Formula & Symmetry & Functional & Remark & Highest zone-center phonon frequency [cm⁻¹] \\
\hline
monoclinic PbZn$_{3}$S$_{2}$Se$_{2}$ & Pm, monoclinic & DFT-LDA & without LO-TO splitting & 342 \\